First-principles data

At the PBE0-1/3 level, Al2S3 (space group Cm, #8) shows a calculated band gap of 4.36 eV. In experiments on Al2S3 (wurtzite), the band gap is 4.1 eV (298 K).